DFT results

MS-B86bl run on Gd2Tl (space group P63/mmc) (remark: other calculations of this phase find no net moment) finished: total spin moment = 15.37 μB per formula unit
DFT (r2SCAN) run on Sr5CuNb36O96 (space group P1) (remark: the magnetic order is undecided) finished: magnetic moment = 1.00 μB/formula unit
DFT (r2SCAN) run on HfTi2B4 (space group Immm) finished: net moment = 0.00 μB/formula unit
PW91 run on Fe2PtPd (space group Pmmm) (remark: another spin order may be lower) finished: total spin moment = 6.63 μB per formula unit
DFT (r2SCAN) run on La3CuSi2 (space group Pnma) finished: magnetic moment per formula unit = 1.84 μB
DFT (r2SCAN) run on Hf6V2Ge (space group P-3m1) finished: magnetic moment per formula unit = 0.00 μB
r2SCAN+U run on K4NpPu3O8 (space group R-3m) finished: magnetic moment = 9.00 μB/formula unit
r2SCAN+rVV10 run on KAgIn2S4 (space group Pma2) finished: net magnetic moment per formula unit = 0.00 μB
DFT (r2SCAN) run on FeVTe2 (space group P21/c) (remark: the magnetic order is undecided) finished: total spin moment per formula unit = 0.00 μB
vdW-DF run on MoCo3Pt4 (space group I4/mmm) (remark: another spin order may be lower) finished: total magnetic moment = 5.52 μB/formula unit
DFT (PBEsol) run on FeB (space group Pnma) finished: total spin moment = 1.11 μB/formula unit
DFT (PBE) run on CsB6S3 (space group R-3) finished: total magnetic moment per formula unit = 0.00 μB
r2SCAN+U run on Tl2MoO6 (space group I-42m) finished: total spin moment per formula unit = 0.00 μB
DFT (r2SCAN) run on Si4ON4 (space group Pmc21) finished: magnetic moment = 0.00 μB per formula unit
vdW-DF2 run on FePt3Ni4 (space group Immm) finished: total spin moment = 6.97 μB per formula unit
HSE06+D3 run on BiInF8 (space group C2/c) finished: magnetic moment per formula unit = 0.00 μB
r2SCAN+rVV10 run on Mn3Ni5Be8 (space group I4/mmm) finished: magnetic moment = 0.00 μB per formula unit
r2SCANh run on NaGaH4 (space group I41/amd) finished: net moment = 0.00 μB/formula unit
DFT (r2SCAN) run on Sr6MgZn2 (space group Immm) finished: magnetic moment = 0.29 μB per formula unit
r2SCAN+rVV10 run on KNaAl2Sb8 (space group Pm) finished: magnetic moment = 0.00 μB/formula unit
DFT (r2SCAN) run on V5WO12 (space group Cmmm) (remark: the magnetic order is undecided) finished: total spin moment per formula unit = 7.00 μB
hybrid DFT (HSE06) run on EuNi2In2 (space group C2/m) (remark: another spin order may be lower) finished: magnetic moment per formula unit = 7.05 μB
DFT (r2SCAN) run on NiTaO4 (space group I41md) finished: total magnetic moment = 1.00 μB/formula unit
PBE+U run on Na2MgCoF7 (space group Imma) finished: net magnetic moment per formula unit = 0.00 μB
optB86b-vdW run on D03 Fe3Ga (space group Fm-3m) finished: total magnetic moment = 6.0 μB/formula unit
DFT (r2SCAN) run on Cs2Cu3AcF12 (space group R-3m) finished: magnetic moment per formula unit = 4.00 μB
DFT-LDA run on CrV2S4 (space group P-1) finished: magnetic moment = 0.00 μB/formula unit
r2SCAN+rVV10 run on Ti2VTe4 (space group C2/m) finished: magnetic moment per formula unit = 1.00 μB
hybrid DFT (HSE06) run on CsNiP3O9 (space group R3) (remark: other calculations of this phase find no net moment) finished: total magnetic moment = 2.00 μB/formula unit
DFT (r2SCAN) run on ThCo3 (space group Cmcm) finished: magnetic moment = 0.00 μB/formula unit
DFT (r2SCAN) run on Ba5Ga5Sn (space group P-6m2) finished: total magnetic moment = 0.00 μB per formula unit
DFT (r2SCAN) run on Nb2IrAl3 (space group P63/mmc) finished: magnetic moment per formula unit = 0.00 μB